DFT results

* Pb2GeSSe2 in Imm2: r²SCAN unit cell volume (Z = 2) 320.4 Å³
* Be2CdZn3Te6 in P3m1: GGA-PBEsol unit cell volume (12 atoms) 322.9 Å³
* C2N2S3 in Pnma: HSE06+D3 cell volume 572.9 Å³, number of formula units Z 4
* Mg7ZnSn4 in P-43m: HSE unit cell volume (12 atoms) 304.3 Å³, volume per atom 25.36 Å³
* Au2Zn3 in Fdd2: r²SCAN+D4 cell volume (40 atoms) 607.4 Å³
* Sc5Pd2Pt5 in C2/m: r²SCAN cell volume V (24 atoms) 415.9 Å³
* AlB5N6 in Amm2: PET-MAD-S 1.6+D3(BJ) (machine-learned potential) conventional cell volume 247.9 Å³, number of atoms in the cell 24, volume per atom 10.33 Å³
* PbZn4SSe4 in R3m: r²SCAN+rVV10 unit cell volume (hexagonal axes, 30 atoms) 726.9 Å³
* ScPdAs in P-62m: r²SCAN volume of the unit cell (Z = 3) 154.3 Å³, volume per atom 17.15 Å³
* CaZn3O4 in R3m: rigid-ion Morse (force field) unit cell volume (hexagonal axes, Z = 3) 315.7 Å³
* Ni5B3 in Pnma: r²SCAN cell volume 274.2 Å³, number of formula units Z 4
* AgCuO in Cmme: r²SCAN+U cell volume (Z = 4) 181.7 Å³